compound; space group; system; method; longitudinal modulus, as AMSET was given it [GPa]
monoclinic AgAuSiSe3; #9; temperature: 600, bands: hse06, carriers: electrons, doping: 19; strained cells' stresses (r²SCAN); 41
trigonal Sb2TeSe2; #164; temperature: 600, bands: hse06, carriers: holes, doping: 19; strained cells' stresses (r²SCAN+rVV10); 56
GaAl2N3; Cm; -; strained cells' stresses (r²SCAN); 374
orthorhombic Be2PN3; #36; -; strained cells' stresses (r²SCAN); 491